Within GAM, BiGaSe2 in R-3m is found to have a calculated smallest direct gap of 0.238 eV. Within r2SCAN meta-GGA, InPt6Zr in P4/mmm is found to have an absorption cross section per unit volume of a small sphere in water from 400 to 700 nm of 9.2 μm²/μm³ and an absorption cross section per unit volume of a small sphere in water from 700 to 1350 nm of 2.8 μm²/μm³.